formula	functional	specific interfacial energy [J/m2]
interface between HfNi2Si2 and β-Ga2O3(001)	r²SCAN	0.34